DFT results

When MgLi2SiSe4 (No. 121) is calculated with r2SCAN+rVV10, the unit-cell volume is 369.1 Å³ and the number of formula units Z is 2.

We ran GGA-PBEsol on Zn2Pt2Ru5Cu (No. 5) and found that its unit cell volume is 270.6 Å³ and its number of atoms in the cell is 20.

When CuLaPO (No. 166) is calculated with r²SCAN, the conventional cell volume (hexagonal axes) is 421.0 Å³ and the number of atoms in the cell is 24.

We ran DFT-LDA on ZnHg3CdMgTe6 (No. 1) and found that its conventional cell volume (12 atoms) is 385.5 Å³.

We ran r²SCAN on Mn3CrTa4 (No. 123) and found that its unit cell volume is 114.3 Å³ and its number of formula units Z is 1.

We ran DFT-LDA on Rh3Sr4P (No. 25) and found that its volume of the unit cell (8 atoms) is 201.7 Å³.

We ran r²SCAN on SmAuAs2 (Cmce) and found that its conventional cell volume is 677.4 Å³ and its number of formula units Z is 8.

We ran r2SCANh on rutile TiO2 and found that its cell volume V (Z = 2) is 61.86 Å³.

When FeSi-type RuSi (No. 198) is calculated with DFT-LDA, the unit cell volume (8 atoms) is 102.2 Å³.

We ran r²SCAN on V2InCdO6 (No. 31) and found that its unit-cell volume is 213.2 Å³, its number of formula units Z is 2 and its volume per atom is 10.66 Å³.

We ran r2SCAN+rVV10 on RuNb4 (No. 69) and found that its cell volume is 339.3 Å³ and its number of formula units Z is 4.

We ran MACE-MPA-0 (machine-learned potential) on Cs2PbSe2O8 (R-3m) and found that its unit cell volume (hexagonal axes, 39 atoms) is 758.6 Å³.